Crystal; Symmetry; Theory; Result
RuCa3; Cmcm, #63; r²SCAN+rVV10; "distance to the convex hull 149 meV/atom; cohesive energy per atom 3.19 eV per atom; electronic density of states at the Fermi level N(EF) 0.56 per eV per atom; bare linear specific-heat coefficient γb 5.28 mJ/(mol K²); D_calc 3.15 g/cc"
L12 PtCo3; -; r²SCAN; "distance to the convex hull 33 meV/atom; cohesive energy per atom 5.05 eV per atom; electronic density of states at the Fermi level N(EF) 0.61 per eV per atom; bare linear specific-heat coefficient γb 5.80 mJ/(mol K²); D_calc 12.65 g/cc; spin-orbit-corrected formation energy per atom -0.080 eV per atom"
Al8Fe4Hf; I4/mmm, #139; r²SCAN; "distance to the convex hull 0.0 meV/atom; cohesive energy per atom 4.49 eV per atom; electronic density of states at the Fermi level N(EF) 0.41 per eV per atom; bare linear specific-heat coefficient γb 12.6 mJ/(mol K²); D_calc 5.64 g/cc; spin-orbit-corrected formation energy per atom -0.354 eV per atom"
Zr6C4Sb; Cmcm, #63; r²SCAN; "distance to the convex hull 10 meV/atom; cohesive energy per atom 7.05 eV per atom; electronic density of states at the Fermi level N(EF) 0.19 per eV per atom; bare linear specific-heat coefficient γb 4.8 mJ/(mol K²); D_calc 6.86 g/cc; spin-orbit-corrected formation energy per atom -0.947 eV per atom"
Al2AgIr2NiTi2; P-4m2, #115; r²SCAN; "distance to the convex hull 104 meV/atom; cohesive energy per atom 5.48 eV per atom; electronic density of states at the Fermi level N(EF) 0.52 per eV per atom; bare linear specific-heat coefficient γb 9.76 mJ/(mol K²); D_calc 10.11 g/cc; spin-orbit-corrected formation energy per atom -0.683 eV per atom"
AlNi15Hf4; P4/mmm, #123; r²SCAN; "distance to the convex hull 14 meV/atom; cohesive energy per atom 5.41 eV per atom; electronic density of states at the Fermi level N(EF) 0.23 per eV per atom; bare linear specific-heat coefficient γb 10.6 mJ/(mol K²); D_calc 10.99 g/cc; spin-orbit-corrected formation energy per atom -0.477 eV per atom"
SnCu2P2; P-3m1, #164; r²SCAN; "distance to the convex hull 115 meV/atom; cohesive energy per atom 3.57 eV per atom; electronic density of states at the Fermi level N(EF) 0.42 per eV per atom; bare linear specific-heat coefficient γb 4.95 mJ/(mol K²); D_calc 6.09 g/cc; spin-orbit-corrected formation energy per atom -0.004 eV per atom"
NbTi2B4; Immm, #71; r²SCAN; "distance to the convex hull 36 meV/atom; cohesive energy per atom 6.74 eV per atom; electronic density of states at the Fermi level N(EF) 0.29 per eV per atom; bare linear specific-heat coefficient γb 4.83 mJ/(mol K²); D_calc 5.54 g/cc"
Fe2ScC2; Fddd, #70; r²SCAN; "distance to the convex hull 124 meV/atom; cohesive energy per atom 5.86 eV per atom; electronic density of states at the Fermi level N(EF) 0.62 per eV per atom; bare linear specific-heat coefficient γb 7.35 mJ/(mol K²); D_calc 5.83 g/cc"
PtCaBa2; Pnna, #52; r²SCAN; "distance to the convex hull 21 meV/atom; cohesive energy per atom 3.54 eV per atom; electronic density of states at the Fermi level N(EF) 0.43 per eV per atom; bare linear specific-heat coefficient γb 4.00 mJ/(mol K²); D_calc 4.68 g/cc; spin-orbit-corrected formation energy per atom -0.552 eV per atom"
Ir3Pt; R-3m; r²SCAN; "distance to the convex hull 35 meV/atom; cohesive energy per atom 6.73 eV per atom; electronic density of states at the Fermi level N(EF) 1.04 per eV per atom; bare linear specific-heat coefficient γb 9.76 mJ/(mol K²); D_calc 22.13 g/cc; spin-orbit-corrected formation energy per atom 0.037 eV per atom"
PtPdSrBa; Amm2, #38; r²SCAN; "distance to the convex hull 23 meV/atom; cohesive energy per atom 4.13 eV per atom; electronic density of states at the Fermi level N(EF) 0.09 per eV per atom; bare linear specific-heat coefficient γb 0.88 mJ/(mol K²); D_calc 7.72 g/cc; spin-orbit-corrected formation energy per atom -0.691 eV per atom"